DFT results

According to r2SCAN meta-GGA, Cr1 Ni14 Zn1 (P4/mmm, tetragonal) has a chromium 3d density of states at the Fermi energy per eV per chromium atom of 0.92, a nickel 3d density of states at the Fermi energy per eV per nickel atom of 0.94 and a zinc 3d density of states at the Fermi energy per eV per zinc atom of 0.013.

According to DFT (PBEsol), Hf2Si (I4/mcm) (+1.2% biaxial strain in the (001) plane) has a lowest q = 0 optical phonon frequency ν_opt (minus sign if imaginary) of 106.5 cm^-1.

According to DFT (PBEsol), the (100) face of Ac1 Br2 I1 (Cmcm, orthorhombic) (t_film = 9.6 Å) has a computed E_g (direct) of 2.931 eV.

According to r2SCAN+rVV10, Ga5 Ti2 Zr1 (I4/mmm, tetragonal) has a D_calc of 6.92 g/cm³, an E_hull (compound itself excluded from the hull) of 17 meV per atom, an E_coh of 4.43 eV per atom and a Fermi-level density of states of 0.42 per eV per atom.

At the r2SCAN+rVV10 level, Ba2 Mg1 Se3 (Pnma, orthorhombic) (at 300 kelvin) shows a lattice thermal conductivity κ_L of 1.8 W/m·K, a lattice thermal conductivity κ_l in the absence of isotopic disorder of 1.9 W/m·K, a polycrystalline lattice thermal conductivity (100 nm grain size) of 1.4 W/m·K, a lattice heat diffusivity of 1.4 mm²/s, a volumetric specific heat at constant volume of 1.30 MJ/(m³ K) and a heat-capacity-weighted mean anharmonic linewidth relative to frequency (%) of 1.2.

At the r2SCAN+rVV10 level, C30H14CuF8O4 (P-1) shows an energy above the convex hull of 321 meV per atom, an E_coh of 5.40 eV per atom and a D_calc of 1.85 g/cm³.

According to r2SCAN meta-GGA, Rh2Se3 (P-31c) has a fraction of incident sunlight absorbed by an opaque specimen of 50 %, a daylight transmission at 10 nm thickness of 27 %, a width of the hyperbolic frequency range of 0.00 eV and a mean interband ε″ (800–2500 nm) of 28.

According to r2SCAN+U, CaFe3Si4O12 (C2) has a Fe 3d orbital occupancy per atom of 6.2, a Fe 3d-band center vs. VBM (occupied states) of -3.72 eV, a Si 3p orbital occupancy per atom of 0.9, a Si 3p-band center vs. VBM (occupied states) of -6.82 eV, an O 2p orbital occupancy per atom of 5.2 and an O 2p-band center vs. VBM (occupied states) of -5.07 eV.

At the r2SCAN+rVV10 level, Ca₂Sn(001) [Pnma] grown on InF₃(101̄4) [R3̄c] shows a work of separation of 2.71 J m⁻² and a shortest film–substrate distance of 2.19 angstrom.

According to PBEsol with spin–orbit coupling, Re2 Sc1 (P6₃/mmc, hexagonal) has a room-temperature resistivity of 39 uOhm cm.

According to HSE06 hybrid DFT, a pair made of a N-on-O substitution and a missing O atom (NO–VO) in zircon-type HfSiO₄ (remark: the host may rearrange around N_O–v_O(+6); N_O–v_O(+6) may not be converged) has a (6+/3+) transition level above the valence band of 0.53 eV and a (6+/3+) transition level below the conduction band of 6.71 eV.

At the r2SCAN with spin–orbit coupling level, Ca1 Cl6 K1 Sc1 (P3̄1c, trigonal) shows a magnitude of the valence-band spin splitting of 0.00 meV, a coefficient α of the SOC-induced valence-band spin splitting of 0.00 eV Å, a SOC-induced conduction-band spin splitting of 0.00 meV and a SOC-induced spin-splitting parameter α (conduction band) of 0.00 eV Å.

At the r2SCAN+U+rVV10 level, Br4 Na1 Ti1 (P2/m, monoclinic) shows a m_e* of 15.00 m_e.

At the r2SCAN meta-GGA level, Mg13 N6 O12 Ti5 (C2/m, monoclinic) shows a minimum ħω_p over polarizations of 0.00 eV, a ratio of the two largest principal plasma energies (smaller/larger) of 0.82, an integrated solar absorptance A_sol of an optically flat surface of 62 %, a −ε′/ε″ (555 nm) of 0.02 and a reflectance at 555 nm of 22 %.

At the DFT (PBEsol) level, I1 O6 Rh1 Sr1 (P312, trigonal) shows a m_e* of 1.12 m_e.

According to TM, Pt2 Sc1 Sn1 (I4/mmm, tetragonal) has a D(E) averaged from about 0.2 eV below to about 0.2 eV above E_F of 0.500 states/eV per atom and an average v_F of 6.123 10⁵ m/s.

According to SCAN, a Fe-on-Al substitution (FeAl) in L12 Ni₃Al (25% Fe doping) has a D(E) averaged from about 0.4 eV below to about 0.4 eV above E_F of 0.536 states/eV per atom, a near-E_F spin polarization of -50.55 %, a net magnetic moment of the simulation cell (spin only) of 8.075 μ_B and a maximum atom-resolved spin moment of 3.212 μ_B.

At the rVV10 level, H (P6₃/mmc, hexagonal) (at p = 4 GPa) (remark: without LO-TO splitting) shows a maximum zone-center phonon frequency (no LO-TO splitting) of 4407 cm^-1.

According to r2SCAN with HSE06 band edges, Zr on Mg's site in MgZn7Se8 (F-43m) (remark: further charges may be stable) has a ZPL energy for hole capture by the +1 charge state of 1.49 eV, a d_FC (hole capture, initial charge state +1) of 0.27 eV, a mean energy of the phonons coupled to hole capture by a centre of charge +1 of 25 meV, a lower bound on the electron–phonon coupling strength (Huang–Rhys S) for hole capture at defect charge +1 of 10.6, a classical nonradiative hole-trapping barrier (defect charge +1 before capture) of 1.40 eV and a peak emission energy E_em for hole capture at charge +1 (if radiative) of 1.22 eV.

At the r2SCAN meta-GGA level, Se1 Zr1 (Pnma, orthorhombic) shows a Zr a-axis RMS displacement at 298 K of 0.063 angstrom, an rms vibrational amplitude of Zr in the b direction at 298 K of 0.072 angstrom, a u_rms,∥c(Zr, 298 K) of 0.067 angstrom, a Se a-axis RMS displacement at 298 K of 0.070 angstrom, an rms vibrational amplitude of Se in the b direction at 298 K of 0.069 angstrom and a u_rms,∥c(Se, 298 K) of 0.071 angstrom.

According to r2SCAN+rVV10, Pm-3m YAg(100) on Pnma PrScO3(101) (remark: this method failed a lab check: work of separation) has a work of separation of 1.98 J m⁻².

At the r2SCAN with spin–orbit coupling level, holes in the valence band of Ba3 Sn2 Sr1 (Ibam, orthorhombic) (remark: The undoped crystal's own electrons and holes change the coefficient by 10 μV/K or more up to 10¹⁸ per cm³ at 300 K, up to 10¹⁹ at 600 K and up to 10²⁰ at 900 K, and the second set's often at heavier doping and lower temperature too. Those values hang on the gap, and on giving electrons and holes the same relaxation time. r2SCAN usually makes a gap too narrow) shows a Seebeck coefficient (1e+18 cm⁻³ doping, 300 K) of 277 μV K⁻¹, a Seebeck coefficient (1e+19 cm⁻³ doping, 300 K) of 165 μV K⁻¹, a Seebeck coefficient (1e+20 cm⁻³ doping, 300 K) of 78 μV K⁻¹ and a Seebeck coefficient (1e+21 cm⁻³ doping, 300 K) of 27 μV K⁻¹.

At the HISS level, the (100) face of Au1 V5 (Cmmm, orthorhombic) (t_film = 4.4 Å) (remark: doubtful: it includes the strain energy of another functional's geometry) shows a γ_surf of 2.4 J m⁻².

According to r2SCAN meta-GGA, Ac2 C1 I1 N3 (Cmmm, orthorhombic) has an electron effective mass along the c axis of 0.59 m_e, an electron effective mass m_e* along the a direction of 1.3 m_e and an electron effective mass along b of 1.4 m_e.

At the r2SCAN meta-GGA level, YRh5As2 (Immm) shows a lightness (L*) of 80, an a* of -1, a CIELAB b* of 1 and a CIE 1976 a,b chroma of 1.

According to r2SCAN meta-GGA, ZrCu7Ga5 (Imm2) has a real permittivity ε′ at 633 nm of -5.0 and an ε_2 at 633 nm of 22.

According to r2SCAN meta-GGA, Mn4AlSnGe (P4/nmm) has a D_calc of 6.56 g/cm³, an E_coh of 3.48 eV per atom and a Fermi-level density of states of 0.408 per eV per atom.

According to r2SCAN meta-GGA, Co6 Si1 Ta6 (R3̄m, rhombohedral) has a shear modulus of 132 GPa and a modulus of elasticity in tension of 338 GPa.

At the r2SCAN meta-GGA level, Au2 Ce1 Na1 P2 (P3̄m1, trigonal) shows a magnetization of 0.095 T and an electron spin polarisation at ε_F of 11 %.

According to r2SCAN meta-GGA, Cu2 Sn1 Zr2 (P4/mbm, tetragonal) has an unscreened plasma frequency of 2.11 eV, an RMS Fermi velocity of 2.77 ×10⁵ m/s, a bulk resistivity × electron mean free path of 34.9 ×10⁻¹⁶ Ω m², a ħω_p,min of 1.98 eV, a maximum Drude plasma frequency of 2.35 eV and a resistivity scaling figure of merit ρλ for the best axis of 28.2 ×10⁻¹⁶ Ω m².

At the r2SCAN+rVV10 level, Ba2CuAg (R3m) shows an exfoliation energy of 37.8 meV/Å², an exfoliation energy per atom of 174 meV per atom, a density of states D(E_F) of the free-standing layer of 0.94 per eV per atom, a single-layer work function Φ of 2.81 eV and an out-of-plane distance between a layer's outermost nuclei of 4.18 angstrom.

According to r2SCAN meta-GGA, Ni2 Pt1 Sc6 (Immm, orthorhombic) has a real permittivity ε′ at 633 nm of -2.6 and an ε_2 at 633 nm of 22.